First-principles data

compound  space group  case  functional  remark  result
MgAl2Se4  I-4  neutral Al vacancy (V_Al) (site 1 of 2), 35-atom cell  DFT-LDA  -  net spin magnetisation per cell 1 μB; largest atomic spin magnetic moment 0.426 μB
Ga5Al2As5Sb2  Cm  neutral Sb vacancy (next to 3 Al and 1 Ga), 42-atom cell  DFT (PBEsol)  doubtful: the moment doesn't fit the electron count, so bands are partly filled on this k-mesh  net spin magnetisation per cell 0.811 μB; largest atomic spin magnetic moment 0.075 μB
zinc blende ZnS  F-43m  Rh substitutional on Zn (Rh_Zn), 6.25% Rh  r2SCAN meta-GGA  -  net spin magnetisation per cell 3 μB; largest atomic spin magnetic moment 1.730 μB
NaCaClBr2  Cmcm  neutral Na-on-Ca antisite (Na_Ca), 30-atom cell  r2SCAN meta-GGA  -  net spin magnetisation per cell 1 μB; largest atomic spin magnetic moment 0.136 μB
SrGa4O7  C2/c  Hg substituting for Ga (site 1 of 2), 1 in 8  DFT (PBEsol)  -  net spin magnetisation per cell 1 μB; largest atomic spin magnetic moment 0.189 μB
MgCd5S6  R3  Sb substitutional on S (Sb_S) (site 4 of 4), 4.17% Sb  r²SCAN+rVV10  -  net spin magnetisation per cell 1 μB; largest atomic spin magnetic moment 0.299 μB
LaBrI2  -  S substituting for Br in a sheet, 1 in 8  SCAN+rVV10  -  net spin magnetisation per cell 1 μB
double perovskite Cs2NaYCl6  -  S substitutional on Cl (S_Cl), 1 in 24  TASK  -  net spin magnetisation per cell 0.998 μB; largest atomic spin magnetic moment 0.534 μB
SnS2  C2/m  P substitutional on S (P_S), 1 in 24  DFT-LDA  -  net spin magnetisation per cell 1 μB; largest atomic spin magnetic moment 0.816 μB
CoPt5  P-62m  Au substitutional on Pt (Au_Pt) (next to 2 Co and 10 Pt), 1 in 30  DFT (PBEsol)  doubtful  net spin magnetisation per cell 23.41 μB
CdHgS2  P3m1  Bi substituting for S (next to 4 Cd), 1 in 16  DFT (PBEsol)  doubtful: the moment doesn't fit the electron count, so bands are partly filled on this k-mesh  net spin magnetisation per cell 0.667 μB; largest atomic spin magnetic moment 0.186 μB